First-principles data

## Zn4SSeTe2 in I-42m
vdW-DF3-opt1 results
mean electron effective mass: 0.10 m_e